| compound | symmetry | functional | result |
|---|---|---|---|
| Fe6Zn2B | Fm-3m | r2SCAN | hull distance 129 meV per atom; cohesive energy 4.09 eV per atom; density of states at the Fermi energy 0.35 per eV per atom; unrenormalised electronic heat capacity coefficient 7.47 mJ/(mol K²); ρ 7.57 g/cc |
| MgZnS2 | Pna21 | r2SCAN | C$_{v}$(50 K) 20.0 J/(mol K); C$_{v}$(100 K) 47.2 J/(mol K); C$_{v}$(200 K) 78.0 J/(mol K); C$_{v}$(298 K) 88.8 J/(mol K); C$_{v}$(600 K) 96.8 J/(mol K); C$_{v}$(1000 K) 98.8 J/(mol K) |
| TiCrB | C2/m | r2SCAN | hull distance 107 meV per atom; cohesive energy 5.28 eV per atom; density of states at the Fermi energy 0.56 per eV per atom; unrenormalised electronic heat capacity coefficient 3.99 mJ/(mol K²); ρ 5.63 g/cc |
| CaLaPt$_{4}$Sn$_{2}$ | #187 | r2SCAN | hull distance 87 meV per atom; cohesive energy 5.32 eV per atom; density of states at the Fermi energy 0.53 per eV per atom; unrenormalised electronic heat capacity coefficient 10.08 mJ/(mol K²); ρ 11.68 g/cc; formation energy per atom including spin-orbit coupling -0.879 eV per atom |
| La$_{4}$NS$_{3}$Cl$_{3}$ | #186 | r2SCAN | vibrational entropy at 50 K 50 J/(mol K); vibrational entropy at 100 K 140 J/(mol K); vibrational entropy at 200 K 283 J/(mol K); vibrational entropy at 298 K 381 J/(mol K); vibrational entropy at 600 K 564 J/(mol K); vibrational entropy at 1000 K 703 J/(mol K) |
| La4GaTe2Se | P2/m | r²SCAN+rVV10 | hull distance 19 meV per atom; cohesive energy 5.13 eV per atom; density of states at the Fermi energy 0.50 per eV per atom; unrenormalised electronic heat capacity coefficient 9.36 mJ/(mol K²); ρ 6.26 g/cc; formation energy per atom including spin-orbit coupling -1.670 eV per atom |
| La$_{2}$RuCu | #11 | r2SCAN | hull distance 20 meV per atom; cohesive energy 4.75 eV per atom; density of states at the Fermi energy 0.57 per eV per atom; unrenormalised electronic heat capacity coefficient 5.40 mJ/(mol K²); ρ 7.61 g/cc |
| Ba$_{3}$Mg$_{4}$Au$_{4}$ | #71 | r2SCAN | hull distance 4 meV per atom; cohesive energy 3.04 eV per atom; density of states at the Fermi energy 0.52 per eV per atom; unrenormalised electronic heat capacity coefficient 13.5 mJ/(mol K²); ρ 7.20 g/cc; formation energy per atom including spin-orbit coupling -0.622 eV per atom |